Computed values

Task: estimate the PBEsol result for hexagonal Li₂BeSi in P6₃/mmc.
Answer: net spin moment 0.00 μB per atom

Q: What does r2SCAN+rVV10 give for rhombohedral CuCr₂Se₃Cl in R-3m?
A: The net spin moment is 0.86 μB per atom.
In experiments on CuCr2Se3Cl (spinel, Fd-3m), the saturation moment per atom is 0.629 μB.

Task: estimate the r2SCAN result for orthorhombic Ca₂YPt in Cmcm.
Answer: net spin moment 0.20 μB per atom

Task: estimate the r2SCAN+rVV10 result for monoclinic LaBr₄O₂(ClO₂) in Pc.
Answer: net spin moment 0.00 μB per atom

Task: estimate the HSE06 result for Lu3O4Cl in Cm.
Answer: net spin moment 0.00 μB per atom

Task: estimate the r2SCAN result for cubic LiMgHgCd in F-43m.
Answer: net spin moment 0.00 μB per atom

Q: What does r2SCAN+rVV10 give for orthorhombic YTeI in Pmmn?
A: The net spin moment is 0.00 μB per atom.

Task: estimate the r2SCAN result for monoclinic Be(BF₄)₂ in Cc.
Answer: net spin moment 0.00 μB per atom

Task: estimate the r2SCAN+U result for MnPtF6 in R-3.
Answer: net spin moment 0.00 μB per atom

Task: estimate the r2SCAN result for CrB-type ThCo.
Answer: net spin moment 0.00 μB per atom

Q: What does r2SCAN give for TaMn in Pm-3m?
A: The net spin moment is 0.00 μB per atom.

Task: estimate the r2SCAN result for rhombohedral CaNi₂Sn in R-3m.
Answer: net spin moment 0.00 μB per atom